DFT results

Task: estimate the GFN1-xTB (tight binding) result for Sn5Si3 (P-4m2, No. 115).
Answer: cell volume 230.3 Å³ and number of atoms in the cell 8

Q: What does r²SCAN give for Pd6Mg2BAs (P-1, No. 2)?
A: The volume of the conventional unit cell is 156.1 Å³ and the number of atoms in the cell is 10.

Q: What does rev-vdW-DF2 give for Pt2TaTe6 (C2/m, No. 12)?
A: The unit-cell volume (18 atoms) is 479.9 Å³.

Task: estimate the r²SCAN result for alpha-Sn (Fd-3m).
Answer: unit cell volume 282.3 Å³ and number of atoms in the cell 8

Q: What does MACE-MPA-0 (machine-learned potential) give for Zr2Hf2O (P4/mmm, No. 123)?
A: The cell volume V (Z = 1) is 92.82 Å³.

Q: What does PBE give for AlSc2InN4 (P-4m2, No. 115)?
A: The volume of the unit cell is 111.3 Å³ and the number of formula units Z is 1.

Q: What does PBEsol give for CuAu-ordered Ga2AsSb?
A: The unit cell volume (4 atoms) is 102.4 Å³ and the volume per atom is 25.60 Å³.

Q: What does PBE give for CoO2H (Pnnm)?
A: The volume of the conventional unit cell (8 atoms) is 55.84 Å³.

Q: What does PET-OMAD-S (machine-learned potential) give for PdPtZrMg (F-43m, No. 216)?
A: The cell volume is 270.3 Å³ and the number of formula units Z is 4.

Task: estimate the r²SCAN+rVV10 result for Hg2GeTe4 (I-4, No. 82).
Answer: cell volume 457.4 Å³ and number of formula units Z 2

Q: What does HSE06 give for Rb2TeBr4I2 (C2/m, No. 12)?
A: The conventional cell volume is 734.7 Å³, the number of atoms in the cell is 18 and the volume per atom is 40.82 Å³.

Q: What does LAK give for Cu (Fm-3m)?
A: The unit-cell volume is 48.83 Å³, the number of atoms in the cell is 4 and the volume per atom is 12.21 Å³.

Task: estimate the r²SCAN result for Al4Au2Sc (Pnma, No. 62).
Answer: conventional cell volume 490.0 Å³, number of formula units Z 4 and volume per atom 17.50 Å³

Task: estimate the MACE-MPA-0 (machine-learned potential) result for PuSi (Pnma, No. 62).
Answer: cell volume 175.3 Å³ and number of formula units Z 4

Q: What does GAM give for ZnCsAs (P6_3/mmc, No. 194)?
A: The conventional cell volume (6 atoms) is 204.6 Å³.

Task: estimate the PBEsol result for La2S2Te (Immm, No. 71).
Answer: cell volume 347.7 Å³ and number of formula units Z 2

Q: What does PBEsol give for ZnGeF6 (P-31c, No. 163)?
A: The unit cell volume (Z = 2) is 186.8 Å³ and the volume per atom is 11.68 Å³.

Task: estimate the PBEsol result for V7Ga (I4/mmm).
Answer: unit cell volume 210.1 Å³, number of atoms in the cell 16 and volume per atom 13.13 Å³

Q: What does HSE06 give for SnGa2ZnAs4 (I-4, No. 82)?
A: The unit cell volume is 386.2 Å³ and the number of formula units Z is 2.

Task: estimate the r²SCAN result for YSiBr5 (P2_1/m, No. 11).
Answer: unit cell volume (Z = 2) 517.9 Å³

Q: What does PBEsol give for Sr4CaTe5 (I4/mmm)?
A: The unit cell volume is 702.6 Å³ and the number of formula units Z is 2.

Task: estimate the B3LYP result for NdB6 (Pm-3m).
Answer: cell volume V (Z = 1) 70.98 Å³ and volume per atom 10.14 Å³

Q: What does RPBE+SOC give for CuAl3 (P4/mmm)?
A: The cell volume (Z = 1) is 61.61 Å³ and the volume per atom is 15.40 Å³.

Q: What does r²SCAN give for WTiP2 (P6_3/mmc, No. 194)?
A: The unit-cell volume is 118.1 Å³, the number of formula units Z is 2 and the volume per atom is 14.76 Å³.

Task: estimate the r²SCAN result for PtCo2V (I-4m2, No. 119).
Answer: volume of the unit cell (8 atoms) 99.60 Å³ and volume per atom 12.45 Å³

Q: What does r²SCAN give for PtPdCa2H6 (Fm-3m, No. 225)?
A: The unit cell volume is 408.8 Å³ and the number of formula units Z is 4.

Task: estimate the r²SCAN result for GaFe3Mn (P2_1/m, No. 11).
Answer: cell volume (Z = 2) 126.2 Å³

Q: What does r²SCAN give for MoW2Ge2Si4 (Fmm2, No. 42)?
A: The volume of the conventional unit cell is 502.9 Å³ and the number of atoms in the cell is 36.

Q: What does r²SCAN+rVV10 give for AlScMg2Se5 (P3m1, No. 156)?
A: The unit cell volume is 203.9 Å³ and the number of formula units Z is 1.

Task: estimate the r²SCAN result for CrHgO4 (Pmn2_1, No. 31).
Answer: unit cell volume 176.0 Å³ and number of atoms in the cell 12

Task: estimate the PBEsol result for Co3PtGe2 (P-6m2, No. 187).
Answer: unit cell volume (Z = 1) 74.39 Å³

Q: What does PBEsol give for YSc2Cu3O6 (C2/m) (remark: doubtful: it relaxed to a cell whose proportions differ from the given one's by over 8%)?
A: The conventional cell volume (Z = 2) is 320.1 Å³.